Calculated properties

According to DFT-LDA, ZnMg2O3 (P3m1) has a volume of the unit cell of 137.7 Å³, a number of atoms in the cell of 12 and a volume per atom of 11.47 Å³.
At the PET-OMat-S (machine-learned potential) level, Ag (metallic silver) (Fm-3m) shows a cell volume V of 71.45 Å³, a number of atoms in the cell of 4 and a volume per atom of 17.86 Å³.
At the PET-MAD-S 1.6 (machine-learned potential) level, ReV3 (Fm-3m) shows a unit cell volume of 218.2 Å³ and a number of atoms in the cell of 16.
According to r²SCAN+U, CrLiSi2O6 pyroxene (C2/c) has a unit cell volume (Z = 4) of 408.4 Å³ and a volume per atom of 10.21 Å³.
At the DFT (PBEsol) level, PdCoSe3 (R3c) shows a unit cell volume (hexagonal axes) of 535.7 Å³ and a number of atoms in the cell of 30.
At the r2SCAN meta-GGA level, CsAlW2O8 (cesium aluminum tungstate) (Cmcm) shows a cell volume (48 atoms) of 711.4 Å³.
At the PET-OMat-S (machine-learned potential) level, Sn2Cu3Pd2Co (Pmmm) shows a unit cell volume of 118.7 Å³ and a number of formula units Z of 1.
At the HISS level, NiRuMoW (Pmmm) shows a volume of the unit cell (4 atoms) of 53.95 Å³ and a volume per atom of 13.49 Å³.